Computed values

AgTaO2F2 (P21/m)
functional: DFT-r2SCAN
unit cell volume (12 atoms): 172.8 Å³

Cl6 Cs2 Rb1 Tl3 (C2/m, #12)
functional: r2SCAN+rVV10
unit cell volume (Z = 2): 851.5 Å³
volume per atom: 35.48 Å³

Ba2 Ca1 Cs1 Ge4 (Pmmn, #59)
functional: DFT-r2SCAN
unit cell volume: 519.5 Å³
number of atoms in the cell: 16
volume per atom: 32.47 Å³

Hf6Ta3Sn4C6 (R-3m)
functional: DFT-r2SCAN
unit cell volume (hexagonal axes, Z = 3): 892.1 Å³

Cd1 Co3 O4 (R-3m, #166)
functional: WC
remark: not the ground state
unit cell volume (hexagonal axes, Z = 3): 240.3 Å³

Si1 Sn1 (Pnnm, #58)
functional: DFT-HSE06
unit cell volume: 215.2 Å³
number of formula units Z: 4

ordered Ga0.5Al0.5P (R3m, #160)
functional: PET-OMat-S (machine-learned potential)
unit cell volume (hexagonal axes): 250.5 Å³
number of atoms in the cell: 12
volume per atom: 20.88 Å³

B4 Ce1 Os4 (P42/nmc, #137)
functional: DFT-r2SCAN
unit cell volume: 216.0 Å³
number of formula units Z: 2
volume per atom: 12.00 Å³

La3 Mg4 (I4/mmm, #139)
functional: DFT-PBEsol
unit cell volume (14 atoms): 391.7 Å³

MgPbHg2Te4 (I-42m)
functional: optB88-vdW
unit cell volume (16 atoms): 622.0 Å³

Mg3PtIn (Pmmn)
functional: DFT-r2SCAN
unit cell volume (Z = 2): 204.1 Å³

orthorhombic tridymite (silica) (C2221, #20)
functional: DFT-PBEsol
unit cell volume: 366.0 Å³
number of atoms in the cell: 24
volume per atom: 15.25 Å³